DFT results

According to DFT-r2SCAN, Rb3NaMo2O8 (P-3m1) has a volume of the conventional unit cell of 256.5 Å³ and a number of formula units Z of 1.
According to PET-MAD-S 1.6 (machine-learned potential), ordered Ge0.75Si0.25 (P-6m2, No. 187) has a unit-cell volume of 177.2 Å³, a number of atoms in the cell of 8 and a volume per atom of 22.15 Å³.
At the PET-OMat-S (machine-learned potential) level, CoRhAs2 (Pmn2_1, No. 31) shows a unit-cell volume of 118.6 Å³, a number of atoms in the cell of 8 and a volume per atom of 14.83 Å³.
At the MACE-MPA-0 (machine-learned potential) level, CeRuPO (P4/nmm) shows a unit-cell volume of 128.6 Å³ and a number of formula units Z of 2.
According to DFT-r2SCAN, Nb3Si2 (P4/mbm, No. 127) has a unit cell volume of 158.7 Å³ and a number of formula units Z of 2.
At the PET-OMat-S+D3(BJ) (machine-learned potential) level, Zr4S5Se3 (P3m1) shows a unit-cell volume of 273.3 Å³ and a number of formula units Z of 1.
According to r²SCAN+rVV10, SrY2Ni4Ga2 (C2/m) has a volume of the unit cell (18 atoms) of 329.8 Å³.
According to DFT-r2SCAN, ordered PbS0.5Se0.5 (R-3m, No. 166) has a volume of the unit cell (hexagonal axes) of 336.5 Å³ and a number of atoms in the cell of 12.
According to DFT-HSE06, MgCdS2 (R-3m, No. 166) has a conventional cell volume (hexagonal axes) of 227.2 Å³, a number of formula units Z of 3 and a volume per atom of 18.93 Å³.
According to r²SCAN+U, CuNiO2 (C2/m, No. 12) has a unit cell volume of 149.6 Å³, a number of formula units Z of 4 and a volume per atom of 9.350 Å³.
According to DFT-PBEsol, LaAuO3 (Ama2, No. 40) has a unit cell volume (20 atoms) of 296.1 Å³.
According to SCAN+rVV10, 2H-AgAlO2 has a cell volume V of 86.93 Å³ and a number of formula units Z of 2.
At the DFT (LDA) level, 1T-CrTe2 (P-3m1, No. 164) shows a unit cell volume of 70.10 Å³ and a number of atoms in the cell of 3.
According to PET-OMAD-S (machine-learned potential), HfV3Si4 (Pmm2, No. 25) has a cell volume V (Z = 1) of 112.3 Å³ and a volume per atom of 14.03 Å³.
According to DFT-r2SCAN, Heusler Co2TiGe has a unit cell volume (Z = 4) of 195.5 Å³.
At the SevenNet-0 (machine-learned potential) level, La2LuAl3O9 (Cmmm, No. 65) shows a unit cell volume (30 atoms) of 320.7 Å³.